rVV10 gives Ru substituting for Nb in 2H-NbSe2 (P63/mmc) (substituted fraction x = 1/8) a spin polarization near the Fermi level of -5.51 %.